CsCuRu$_2$O$_8$ [#148]; r2SCAN+U; average Bader volume of Cs: 36.5 Å^3; average Bader volume of Cu: 8.9 Å^3; average Bader volume of Ru: 12.2 Å^3; average Bader volume of O: 16.1 Å^3
Sb$_4$As$_3$ [#166]; r2SCAN+rVV10; average Bader volume of Sb: 27.8 Å^3; average Bader volume of As: 25.2 Å^3
SrAgAsO$_4$ [#74]; DFT-r2SCAN; average Bader volume of Ag: 18.7 Å^3; average Bader volume of Sr: 16.6 Å^3; average Bader volume of As: 7.9 Å^3; average Bader volume of O: 14.9 Å^3
ScPd$_2$ZnAl$_2$ [#164]; DFT-r2SCAN; average Bader volume of Sc: 11.1 Å^3; average Bader volume of Pd: 26.0 Å^3; average Bader volume of Zn: 14.4 Å^3; average Bader volume of Al: 9.2 Å^3
LiBH$_4$·H$_2$O [#14]; r2SCAN+rVV10; average Bader volume of Li: 3.3 Å^3; average Bader volume of H: 8.2 Å^3; average Bader volume of B: 3.8 Å^3; average Bader volume of O: 18.8 Å^3
La2RuZn2 [C2/m]; DFT-r2SCAN; average Bader volume of La: 25.1 Å^3; average Bader volume of Ru: 25.0 Å^3; average Bader volume of Zn: 23.1 Å^3
PbAcO$_2$Cl [#107]; r2SCAN+rVV10; average Bader volume of Pb: 25.1 Å^3; average Bader volume of Ac: 22.7 Å^3; average Bader volume of O: 14.3 Å^3; average Bader volume of Cl: 30.9 Å^3
La$_3$Ni [#62]; DFT-r2SCAN; average Bader volume of La: 30.5 Å^3; average Bader volume of Ni: 26.8 Å^3
A15 V$_3$Pt [#223]; DFT-r2SCAN; average Bader volume of V: 10.8 Å^3; average Bader volume of Pt: 22.6 Å^3
C$_{11}$H$_8$BrN$_3$O$_3$ [#4]; r2SCAN+rVV10; average Bader volume of C: 9.3 Å^3; average Bader volume of H: 5.2 Å^3; average Bader volume of O: 15.9 Å^3; average Bader volume of N: 15.4 Å^3; average Bader volume of Br: 36.4 Å^3
ZrTi$_5$Ru$_4$ [#123]; DFT-r2SCAN; average Bader volume of Zr: 21.0 Å^3; average Bader volume of Ti: 10.4 Å^3; average Bader volume of Ru: 20.4 Å^3
Nb$_{12}$MoSn$_3$ [#47]; DFT-r2SCAN; average Bader volume of Nb: 17.2 Å^3; average Bader volume of Mo: 20.2 Å^3; average Bader volume of Sn: 22.5 Å^3